First-principles data

When trigonal Ti₂Nb₄O₂N₅ in No. 164 is calculated with DFT (r2SCAN), the unit cell volume is 139.4 Å³ and the number of formula units Z is 1.
We ran r²SCAN+D4 on Hg2O in Cm and found that its unit cell volume is 115.1 Å³ and its number of atoms in the cell is 6.
We ran DFT (PBEsol) on orthorhombic CdTi₆N₄ in No. 63 and found that its volume of the unit cell is 506.9 Å³, its number of formula units Z is 4 and its volume per atom is 11.52 Å³.
When NaBi2 in Fd-3m is calculated with DFT (PBEsol), the unit cell volume (Z = 8) is 798.0 Å³.
When orthorhombic PdCd in No. 62 is calculated with DFT (r2SCAN), the unit cell volume is 136.2 Å³, the number of formula units Z is 4 and the volume per atom is 17.03 Å³.
When hexagonal SrO in No. 194 is calculated with hybrid DFT (HSE06), the unit cell volume is 342.4 Å³ and the number of formula units Z is 10.
When monoclinic NiPd₅In₄ in No. 12 is calculated with DFT (r2SCAN), the conventional cell volume is 371.2 Å³, the number of atoms in the cell is 20 and the volume per atom is 18.56 Å³.
We ran DFT (PBEsol) on tetragonal Ta₂V₅ in No. 139 and found that its unit cell volume (14 atoms) is 201.3 Å³ and its volume per atom is 14.38 Å³.
We ran DFT (r2SCAN) on Ti24Ge5N21 in R3m and found that its unit cell volume (hexagonal axes, 150 atoms) is 1611 Å³.
When rhombohedral NbS₂ in No. 160 is calculated with vdW-DF2, the cell volume V (hexagonal axes) is 589.6 Å³ and the number of formula units Z is 9.
When tetragonal RhO₂ in No. 136 is calculated with vdW-DF-C09, the unit cell volume is 62.19 Å³ and the number of formula units Z is 2.
When tetragonal ScPb₂NbO₆ in No. 123 is calculated with DFT (r2SCAN), the unit cell volume is 134.4 Å³ and the number of atoms in the cell is 10.